Computed values

* (NH4)2MoO4 (No. 12): r²SCAN+rVV10 principal EFG component Vzz at the Mo site 2.58 ×10²¹ V/m², ηQ(Mo) 0.83, modulus of the molybdenum nuclear quadrupole coupling e²Qq/h 1.37 MHz, highest zero-field quadrupole resonance frequency of the Mo nuclei 0.373 MHz
* La8Zr (No. 139): r²SCAN principal EFG component Vzz at the Zr site 1.18 ×10²¹ V/m², ηQ(Zr) 0.00, modulus of the zirconium nuclear quadrupole coupling e²Qq/h 5.00 MHz, highest zero-field quadrupole resonance frequency of the Zr nuclei 1.50 MHz
* ScPd2Zn9 (No. 166): r²SCAN principal EFG component Vzz at the Sc site 0.98 ×10²¹ V/m², ηQ(Sc) 0.00, modulus of the scandium nuclear quadrupole coupling e²Qq/h 5.23 MHz, highest zero-field quadrupole resonance frequency of the Sc nuclei 1.12 MHz, principal EFG component Vzz at the Pd site 1.49 ×10²¹ V/m², ηQ(Pd) 0.00
* ScAgZn14 (No. 38): r²SCAN principal EFG component Vzz at the Sc site -0.72 ×10²¹ V/m², ηQ(Sc) 0.56, modulus of the scandium nuclear quadrupole coupling e²Qq/h 3.85 MHz, highest zero-field quadrupole resonance frequency of the Sc nuclei 0.797 MHz, principal EFG component Vzz at the Ag site -3.80 ×10²¹ V/m², ηQ(Ag) 0.32
* BaCdAs2O7 (No. 2): r²SCAN principal EFG component Vzz at the Ba site 10.5 ×10²¹ V/m², ηQ(Ba) 0.95, modulus of the barium nuclear quadrupole coupling e²Qq/h 59.9 MHz, highest zero-field quadrupole resonance frequency of the Ba nuclei 34.1 MHz, principal EFG component Vzz at the Cd site 10.6 ×10²¹ V/m², ηQ(Cd) 0.29
* C4H12N2O10Se2V2 (No. 14): r²SCAN+rVV10 principal EFG component Vzz at the N site -2.70 ×10²¹ V/m², ηQ(N) 0.81, modulus of the nitrogen nuclear quadrupole coupling e²Qq/h 1.34 MHz, highest zero-field quadrupole resonance frequency of the N nuclei 1.27 MHz, principal EFG component Vzz at the V site -6.77 ×10²¹ V/m², ηQ(V) 0.54
* Ba3SeS2 (No. 71): r²SCAN+rVV10 principal EFG component Vzz at the Se site -0.92 ×10²¹ V/m², ηQ(Se) 0.97, principal EFG component Vzz at the S site 0.29 ×10²¹ V/m², ηQ(S) 0.55, modulus of the sulfur nuclear quadrupole coupling e²Qq/h 0.489 MHz, highest zero-field quadrupole resonance frequency of the S nuclei 0.257 MHz
* C10H13ClN2O4 (P21): r²SCAN+rVV10 principal EFG component Vzz at the Cl site 1.67 ×10²¹ V/m², ηQ(Cl) 0.96, modulus of the chlorine nuclear quadrupole coupling e²Qq/h 3.30 MHz, highest zero-field quadrupole resonance frequency of the Cl nuclei 1.89 MHz
* CdIn2Cl2F2 (C2/m): r²SCAN+rVV10 principal EFG component Vzz at the Cl site -4.41 ×10²¹ V/m², ηQ(Cl) 0.82, modulus of the chlorine nuclear quadrupole coupling e²Qq/h 8.72 MHz, highest zero-field quadrupole resonance frequency of the Cl nuclei 4.82 MHz, principal EFG component Vzz at the F site 1.59 ×10²¹ V/m², ηQ(F) 0.86
* RbPbMnCl5 (No. 15): r²SCAN+U+rVV10 principal EFG component Vzz at the Mn site 1.88 ×10²¹ V/m², ηQ(Mn) 0.72, modulus of the manganese nuclear quadrupole coupling e²Qq/h 15.0 MHz, highest zero-field quadrupole resonance frequency of the Mn nuclei 4.15 MHz
* RbBaGaF6 (P-31c): r²SCAN principal EFG component Vzz at the Rb site 8.69 ×10²¹ V/m², ηQ(Rb) 0.00, modulus of the rubidium nuclear quadrupole coupling e²Qq/h 28.0 MHz, highest zero-field quadrupole resonance frequency of the Rb nuclei 14.0 MHz, principal EFG component Vzz at the Ba site 11.6 ×10²¹ V/m², ηQ(Ba) 0.00
* SnSbSe3 (No. 11): r²SCAN+rVV10 principal EFG component Vzz at the Sn site 1.11 ×10²¹ V/m², ηQ(Sn) 0.50, principal EFG component Vzz at the Sb site -1.95 ×10²¹ V/m², ηQ(Sb) 0.86, modulus of the antimony nuclear quadrupole coupling e²Qq/h 25.6 MHz, highest zero-field quadrupole resonance frequency of the Sb nuclei 6.92 MHz
* MnIn2Cr2S6 (C2/m): r²SCAN principal EFG component Vzz at the Mn site -2.98 ×10²¹ V/m², ηQ(Mn) 0.40, modulus of the manganese nuclear quadrupole coupling e²Qq/h 23.8 MHz, highest zero-field quadrupole resonance frequency of the Mn nuclei 6.92 MHz, principal EFG component Vzz at the In site -3.10 ×10²¹ V/m², ηQ(In) 0.37
* BaPdAgSb2 (I-4m2): r²SCAN+rVV10 principal EFG component Vzz at the Sb site 24.0 ×10²¹ V/m², ηQ(Sb) 0.02, modulus of the antimony nuclear quadrupole coupling e²Qq/h 316 MHz, highest zero-field quadrupole resonance frequency of the Sb nuclei 94.7 MHz
* stannite Cu2ZnSiTe4 (No. 121): r²SCAN+rVV10 principal EFG component Vzz at the Cu site -0.99 ×10²¹ V/m², ηQ(Cu) 0.00, modulus of the copper nuclear quadrupole coupling e²Qq/h 5.27 MHz, highest zero-field quadrupole resonance frequency of the Cu nuclei 2.63 MHz, principal EFG component Vzz at the Zn site 1.32 ×10²¹ V/m², ηQ(Zn) 0.00
* MgRu2Ga2 (P4/mbm): r²SCAN principal EFG component Vzz at the Mg site 0.45 ×10²¹ V/m², ηQ(Mg) 0.00, modulus of the magnesium nuclear quadrupole coupling e²Qq/h 2.16 MHz, highest zero-field quadrupole resonance frequency of the Mg nuclei 0.647 MHz, principal EFG component Vzz at the Ru site -2.85 ×10²¹ V/m², ηQ(Ru) 0.02